Sr2Pt3GaSn4 in P-4m2, no. 115, 119Sn Mössbauer resonance by r²SCAN -> ⟨δ⟩ relative to CaSnO3 or SnO2 1.74 mm/s
LaRhPdSn2 in P21/m, 119Sn Mössbauer spectrum by r²SCAN -> ⟨δ⟩ relative to CaSnO3 or SnO2 1.70 mm/s
MgSn2O3 in Pnma, no. 62, 119Sn Mössbauer resonance by r²SCAN -> ⟨δ⟩ relative to CaSnO3 or SnO2 2.61 mm/s
Na3Au2Sn4 in C2/m, no. 12, 119Sn Mössbauer resonance by r²SCAN -> ⟨δ⟩ relative to CaSnO3 or SnO2 2.09 mm/s
Remeika phase Sm3Ir4Sn13, 119Sn Mössbauer resonance by r²SCAN -> ⟨δ⟩ relative to CaSnO3 or SnO2 2.05 mm/s
Pt4Sn5 in P63/mmc, no. 194, 119Sn Mössbauer resonance by r²SCAN -> ⟨δ⟩ relative to CaSnO3 or SnO2 1.87 mm/s
NaAgSn2Cl6 in R3, 119Sn Mössbauer spectrum by r2SCAN+rVV10 -> ⟨δ⟩ relative to CaSnO3 or SnO2 3.96 mm/s
La2Ag2Sn3 in Cmcm, no. 63, 119Sn Mössbauer resonance by r²SCAN -> ⟨δ⟩ relative to CaSnO3 or SnO2 1.86 mm/s
Ba2PdPt4Sn3 in P-4m2, no. 115, 119Sn Mössbauer resonance by r²SCAN -> ⟨δ⟩ relative to CaSnO3 or SnO2 1.80 mm/s
Ca2PtSn3 in Cm, no. 8, 119Sn Mössbauer resonance by r²SCAN -> ⟨δ⟩ relative to CaSnO3 or SnO2 2.03 mm/s